DFT results

TiNb2Co2NiSi3 (Pnma) | r2SCAN | mean energy of a set of vacancies 2.65 eV
CaLaScSi2 (P4/mbm) | r2SCAN | mean energy of a set of vacancies 2.00 eV
Ag2PdY (Pmmn) | r2SCAN | mean energy of a set of vacancies 1.21 eV
Ta2Ni3Ge (P63/mmc) | r2SCAN | mean energy of a set of vacancies 2.07 eV